DFT results

When rhombohedral MnFeO<sub>3</sub> [R3] is calculated with SevenNet-0 (machine-learned potential), the unit-cell volume (hexagonal axes, Z = 6) is 319.7 Å³.
When orthorhombic GdNiGe<sub>2</sub> [Cmcm] is calculated with r2SCAN meta-GGA, the unit-cell volume is 285.3 Å³ and the number of formula units Z is 4.
When orthorhombic Ba<sub>7</sub>In<sub>3</sub>O<sub>2</sub> [Cmmm] is calculated with r2SCAN meta-GGA, the unit-cell volume is 804.2 Å³ and the number of atoms in the cell is 24.
We ran MACE-MPA-0 (machine-learned potential) on hexagonal CrN [P6<sub>3</sub>mc] and found that its unit-cell volume is 131.5 Å³, its number of atoms in the cell is 16 and its volume per atom is 8.220 Å³.
We ran r2SCAN meta-GGA on trigonal Al<sub>2</sub>Cu [P-3m1] and found that its unit-cell volume is 42.78 Å³ and its number of atoms in the cell is 3.
We ran DFT (PBE) on monoclinic TiTa<sub>3</sub>O<sub>8</sub> [P2/m] and found that its unit-cell volume (Z = 1) is 140.7 Å³.
We ran DFT (PBEsol) on tetragonal InSnBi [I4<sub>1</sub>md] and found that its unit-cell volume is 446.9 Å³ and its number of atoms in the cell is 12.
We ran r²SCAN+rVV10 on trigonal KC<sub>3</sub>F [P-3m1] and found that its unit-cell volume is 139.0 Å³ and its number of formula units Z is 2.
We ran DFT (PBEsol) on spinel ZnIn2O4 [Fd-3m] and found that its unit-cell volume is 709.1 Å³ and its number of formula units Z is 8.
When B2 MgAg [Pm-3m] is calculated with r²SCAN, at 300 K with vibrations, the unit-cell volume is 36.80 Å³ and the number of atoms in the cell is 2.
When orthorhombic BiInS [Pnma] is calculated with r²SCAN+rVV10, the unit-cell volume is 345.4 Å³ and the number of atoms in the cell is 12.
When Sc<sub>2</sub>GaC MAX phase is calculated with r2SCAN meta-GGA, the unit-cell volume is 137.9 Å³, the number of formula units Z is 2 and the volume per atom is 17.24 Å³.